compound, space group, system, theory, remark, result, lab value
orthorhombic Cu2ZnMg2O5, No. 44, -, LDA, -, density of states within about 0.2 eV of the Fermi level 0.302 states/eV per atom; spin polarisation near the Fermi level -96.22 %; largest spin moment on one atom 0.565 μB, -
triclinic AlAgSi2AsP3, No. 1, carriers: holes, "PBEsol, with HSE06's band energies", -, "hole mobility from full matrix elements, along the best axis 120 cm²/(V s); weighted hole mobility, the mobility times the density-of-states mass to the power 3/2 87 cm²/(V s); momentum relaxation time of holes 22 fs; size of the Seebeck coefficient with 10¹⁸ holes per cm³, by that model 550 μV/K; holes' density-of-states mass on HSE06's bands 1.32 mₑ", -
orthorhombic MgO, No. 72, -, r2SCAN, -, mean phonon frequency (Mg) 360 cm-1; mean phonon frequency (O) 452 cm-1, -
WSi2N4/BiTeI heterobilayer, -, -, HSE06 with r²SCAN's spin-orbit shift, -, calculated upper sheet's gap 2.73 eV, -
(100) orthorhombic SnPd3Mg surface, No. 63, -, r2SCAN, -, work function 4.47 eV, -
P6/mmm SrAg5(0001) on I-42m Cu2CdGeSe4(103), -, -, r²SCAN+rVV10, this method failed a lab check: work of separation, work of separation 1.33 J/m², -
cubic Ca2NH, No. 227, -, r2SCAN, -, energy above hull 0.0 meV/atom; cohesive energy 3.77 eV/atom; density 2.48 g/cm³, -
orthorhombic Sn8Co2Ba, No. 66, -, r2SCAN, -, bulk modulus 58 GPa, -
LiFe2Ru6Al3, Immm, -, r2SCAN, -, shear modulus 102 GPa; Young's modulus 263 GPa, -
orthorhombic AuAg2Sr, No. 63, -, r2SCAN, -, volume 23.0 Å³ per atom, -
rhombohedral TaLa6O12, No. 148, -, r2SCAN, "may be too low, without LO-TO splitting", highest phonon frequency 696 cm-1, -
trigonal PbO2, No. 164, -, r2SCAN, -, density 8.73 g/cm³; cohesive energy 3.65 eV/atom, "PbO2 (P42/mnm): cohesive energy = 970.7 kJ/mol (298.15 K, atomisation enthalpy at 298 K); PbO2 (plattnerite (tetragonal), P42/mnm): density = 9.4 g/cm³"
hexagonal Sn3ZnRu2Mg3, No. 189, -, r2SCAN, -, formation energy -0.09 eV per atom, -
Hf3Sn, I4/mmm, -, r2SCAN, -, resistivity times mean free path along worst axis 18.3 ×10⁻¹⁶ Ω m², -
Ba3P2O8, R-3m, +2.25% shear strain between [1-100] and [11-20], r2SCAN, -, lowest optical phonon at the zone centre (negative if imaginary) 64.00 cm⁻¹; mean electronic relative permittivity 3.111; long-wavelength refractive index (mean over directions) 1.764, "unstrained Ba3P2O8 (R-3m): refractive index = 1.514 (at 589 nm, least principal value)"
hexagonal RhCo3, No. 194, -, r2SCAN, -, reflectance (450 nm) 69 %; reflectance (550 nm) 70 %; reflectance (633 nm) 68 %; reflectance (650 nm) 68 %, -